DFT results

Task: estimate the DFT (r2SCAN) result for La3Ag4Sn2Ge2 in Immm.
Answer: N_5d(E_F) of La in states/(eV·La atom) 0.43, N_4f(E_F) of La in states/(eV·La atom) 0.048, N_4d(E_F) of Ag in states/(eV·Ag atom) 0.049, N_5s(E_F) of Sn in states/(eV·Sn atom) 0.016, N_5p(E_F) of Sn in states/(eV·Sn atom) 0.34 and N_4s(E_F) of Ge in states/(eV·Ge atom) 0.008

Q: What does DFT (r2SCAN) give for orthorhombic intermetallic SrRh₂Al₁₀ in Cmcm?
A: The N_4d(E_F) of Sr in states/(eV·Sr atom) is 0.16, the N_4d(E_F) of Rh in states/(eV·Rh atom) is 0.15 and the N_3p(E_F) of Al in states/(eV·Al atom) is 0.11.

Task: estimate the DFT (r2SCAN) result for monoclinic Fe₂Pd₈Te (iron palladium telluride) in C2/m.
Answer: N_3d(E_F) of Fe in states/(eV·Fe atom) 0.89, N_4d(E_F) of Pd in states/(eV·Pd atom) 0.37, N_5s(E_F) of Te in states/(eV·Te atom) 0.089 and N_5p(E_F) of Te in states/(eV·Te atom) 0.54

Q: What does DFT (r2SCAN) give for LaMg7Cu5 in Imm2?
A: The N_5d(E_F) of La in states/(eV·La atom) is 1.91, the N_4f(E_F) of La in states/(eV·La atom) is 0.10 and the N_3d(E_F) of Cu in states/(eV·Cu atom) is 0.088.